Simulation summary

Q: What does DFT-LDA give for ZrW2TiC4 (space group C2/m)?
A: The density of states N(E) averaged over approximately EF ± 0.2 eV is 0.318 states/eV per atom.

Task: estimate the r²SCAN result for CsCl-type VRu (at 8 GPa).
Answer: density of states N(E) averaged over approximately EF ± 0.2 eV 1.482 states/eV per atom and mean magnitude of the group velocity on the Fermi surface 3.339 10⁵ m/s